Computed values

compound	symmetry	method	result
SmRhZn	#62	DFT (r2SCAN)	temperature coefficient of resistivity at room temperature 0.35 % per K; volume resistivity at 77 K 6.1 micro-ohm cm; ρ_wire (8 nm, 300 K, best of three axes) 33 micro-ohm cm; current-weighted MFP at room temperature 6.0 nm; Drude scattering time τ at room temperature 10 fs; electronic heat conductivity λ_e at room temperature by the Wiedemann–Franz–Lorenz law 24 W/m·K
Mg5PdAg4	#123	DFT (r2SCAN)	temperature coefficient of resistivity at room temperature 0.35 % per K; volume resistivity at 77 K 0.87 micro-ohm cm; ρ_wire (8 nm, 300 K, best of three axes) 12 micro-ohm cm; current-weighted MFP at room temperature 22 nm; Drude scattering time τ at room temperature 17 fs; electronic heat conductivity λ_e at room temperature by the Wiedemann–Franz–Lorenz law 160 W/m·K
NiIr8	I4/mmm	DFT (r2SCAN)	temperature coefficient of resistivity at room temperature 0.36 % per K; volume resistivity at 77 K 2.3 micro-ohm cm; ρ_wire (8 nm, 300 K, best of three axes) 21 micro-ohm cm; current-weighted MFP at room temperature 4.6 nm; Drude scattering time τ at room temperature 8.6 fs; electronic heat conductivity λ_e at room temperature by the Wiedemann–Franz–Lorenz law 49 W/m·K
B1 LaSb	-	PBEsol+SOC	temperature coefficient of resistivity at room temperature 0.35 % per K; volume resistivity at 77 K 8.0 micro-ohm cm; current-weighted MFP at room temperature 23 nm; Drude scattering time τ at room temperature 43 fs; electronic heat conductivity λ_e at room temperature by the Wiedemann–Franz–Lorenz law 17 W/m·K; unscreened plasma energy ħω_pl 1.6 eV